DFT-r2SCAN gives CuGa2PN4 (space group I-42m) a conventional cell volume (Z = 2) of 166.7 Å³ and a volume per atom of 10.42 Å³.
DFT (LDA) gives CuZnAl4 (space group I41/amd) a unit cell volume (Z = 4) of 383.7 Å³.
r²SCAN+D3(BJ) gives InAl3Se4 (space group P63mc) a conventional cell volume (16 atoms) of 415.4 Å³.
DFT-PBEsol gives ScInGa2O6 (space group R3) a cell volume V (hexagonal axes) of 324.0 Å³, a number of atoms in the cell of 30 and a volume per atom of 10.80 Å³.